Computed values

* monoclinic MgCl2O4 in P2_1/c: r2SCAN+rVV10 volumetric mass density 2.75 g/cc, decomposition energy ΔEd (compound minus competing phases) 215 meV atom⁻¹, E_coh per atom 3.04 eV/atom
* orthorhombic FeBi2O2F4 in Cmce: r2SCAN+U volumetric mass density 8.07 g/cc, decomposition energy ΔEd (compound minus competing phases) 25 meV atom⁻¹